Q: What does DFT-PBEsol give for beta-Co2As2O7 in C2/m (remark: doubtful: it relaxed to a cell whose proportions differ from the given one's by over 8%)?
A: The formation enthalpy is -0.99 eV atom⁻¹.

Task: estimate the hybrid DFT (HSE06) result for SrRu2As2 in I4/mmm.
Answer: lowest optical phonon frequency at Γ (imaginary shown as negative) 97.74 1/cm

Task: estimate the DFT (r2SCAN) result for CrNi14Ge in P4/mmm.
Answer: highest magnetic moment on any atom 2.68 μ_B, Js 0.34 T, abs(P(EF)) 72 % and energy of the lowest non-ferromagnetic order relative to the ferromagnetic state -8 meV per magnetic atom

Q: What does r²SCAN+U give for RbUCl6 in R-3m?
A: The NN U–Cl separation is 2.53 Å and the NN Rb–Cl separation is 3.68 Å.